Simulation summary

[r2SCAN+rVV10] a-BiNbOx (Bi:Nb = 58:42) (remark: a learned potential made the glass): average Bi Born effective charge Z* = 4.38 e, average Nb Born effective charge Z* = 5.85 e, average O Born effective charge Z* = -2.59 e
[r2SCAN+rVV10] a-Sb–Se (47 at.% Sb and 53 at.% Se) (remark: a learned potential made the glass): average Sb Born effective charge Z* = 2.59 e, average Se Born effective charge Z* = -2.30 e
[r2SCAN+rVV10] amorphous In56W17Al15Si12 oxide (remark: a learned potential made the glass): average Al Born effective charge Z* = 2.89 e, average In Born effective charge Z* = 3.34 e, average O Born effective charge Z* = -1.97 e, average Si Born effective charge Z* = 3.33 e, average W Born effective charge Z* = 5.03 e
[r2SCAN+rVV10] a-InGaZnO (atomic ratio In:Ga:Zn:O = 14.3:14.3:14.3:57.1) (remark: a learned potential made the glass): average Ga Born effective charge Z* = 2.91 e, average In Born effective charge Z* = 3.24 e, average O Born effective charge Z* = -2.06 e, average Zn Born effective charge Z* = 2.13 e
[r2SCAN+rVV10] a-Si-Al-O-N (cation ratio Si:Al = 95:5, N/(N+O) = 0.95) (remark: a learned potential made the glass): average Al Born effective charge Z* = 2.84 e, average N Born effective charge Z* = -2.45 e, average O Born effective charge Z* = -2.11 e, average Si Born effective charge Z* = 3.28 e
[r2SCAN+rVV10] amorphous Si27Se73 (remark: a learned potential made the glass): average Se Born effective charge Z* = -0.81 e, average Si Born effective charge Z* = 2.18 e
[r2SCAN+rVV10] a-TaTiScOx (Ta:Ti:Sc = 56:37:7) (remark: a learned potential made the glass): average O Born effective charge Z* = -2.54 e, average Sc Born effective charge Z* = 4.09 e, average Ta Born effective charge Z* = 6.31 e, average Ti Born effective charge Z* = 5.05 e
[r2SCAN+rVV10] a-Si-Ba-Al-B-O-N (cation ratio Si:Ba:Al:B = 84:6:5:5, N/(N+O) = 0.41) (remark: a learned potential made the glass): average Al Born effective charge Z* = 2.74 e, average B Born effective charge Z* = 2.02 e, average Ba Born effective charge Z* = 2.68 e, average N Born effective charge Z* = -2.15 e, average O Born effective charge Z* = -1.82 e, average Si Born effective charge Z* = 3.17 e
[r2SCAN+rVV10] amorphous Ge5Te66Se29 (remark: a learned potential made the glass): average Ge Born effective charge Z* = 2.68 e, average Se Born effective charge Z* = -1.34 e, average Te Born effective charge Z* = 0.39 e
[r2SCAN+rVV10] a-Ag–Ge–Si–S (20 at.% Ag, 19 at.% Ge, 11 at.% Si and 50 at.% S) (remark: a learned potential made the glass): average Ag Born effective charge Z* = 1.08 e, average Ge Born effective charge Z* = 2.23 e, average S Born effective charge Z* = -1.93 e, average Si Born effective charge Z* = 2.97 e
[r2SCAN+rVV10] amorphous titanium zirconium oxide (Ti0.65Zr0.35O2) (remark: a learned potential made the glass): average O Born effective charge Z* = -2.62 e, average Ti Born effective charge Z* = 5.11 e, average Zr Born effective charge Z* = 5.50 e
[r2SCAN+rVV10] amorphous Si81Li12B7 oxide (remark: a learned potential made the glass): average B Born effective charge Z* = 2.25 e, average Li Born effective charge Z* = 1.06 e, average O Born effective charge Z* = -1.61 e, average Si Born effective charge Z* = 3.21 e
[r2SCAN+rVV10] a-SiBOx (Si:B = 70:30) (remark: a learned potential made the glass): average B Born effective charge Z* = 2.15 e, average O Born effective charge Z* = -1.58 e, average Si Born effective charge Z* = 3.25 e
[r2SCAN+rVV10] a-Ge–Se–S (19 at.% Ge, 49 at.% Se and 32 at.% S) (remark: a learned potential made the glass): average Ge Born effective charge Z* = 2.40 e, average S Born effective charge Z* = -0.90 e, average Se Born effective charge Z* = -0.37 e